Calculated properties

formula & space group & method & remark & result \\
\hline
α-BeO4S & - & DFT (r2SCAN) & signs depend on the cell's orientation & second-order NLO tensor element d14 0.66 pm/V; second-order NLO tensor element d31 0.14 pm/V \\
Cu4HfSe4 & I-42m & DFT (r2SCAN) & signs depend on the cell's orientation & second-order NLO tensor element d14 -47.4 pm/V \\
tetragonal BeTe2Zn & I-42d & DFT (r2SCAN) & signs depend on the cell's orientation & second-order NLO tensor element d14 25.4 pm/V \\
monoclinic AsP3Sn2Zn2 & C2 & DFT (r2SCAN) & signs depend on the cell's orientation & second-order NLO tensor element d16 88.9 pm/V; second-order NLO tensor element d23 -76.2 pm/V; second-order NLO tensor element d14 -65.7 pm/V; second-order NLO tensor element d22 9.14 pm/V \\